Calculated properties

Task: estimate the rMS-RPBEl result for HfTiP [P$\bar{6}$2m] (+1% uniaxial strain along [11-20]).
Answer: optical reflectance for 589 nm light 62.27 %, n at 589 nm 2.890, k (589 nm) 3.938, n at 193 nm 2.198 and k (193 nm) 2.279

Q: What does PBEsol give for Nb$_4$LiAlC$_2$ [P$\bar{6}$m2]?
A: The optical reflectance for 589 nm light is 44.79 %, the n at 589 nm is 3.130, the k (589 nm) is 2.370, the n at 193 nm is 1.972 and the k (193 nm) is 2.007.

Q: What does r2SCAN give for MoW$_2$Al$_6$ [C222]?
A: The optical reflectance for 589 nm light is 48.52 %, the n at 589 nm is 2.311, the n at 193 nm is 2.277 and the k (193 nm) is 3.093.

Q: What does PBEsol give for CoTiCl$_6$ [R$\bar{3}$] (on the lattice of MnTiCl6)?
A: The optical reflectance for 589 nm light is 22.58 %, the n at 589 nm is 2.488, the k (589 nm) is 0.830, the n at 193 nm is 1.728 and the k (193 nm) is 0.462.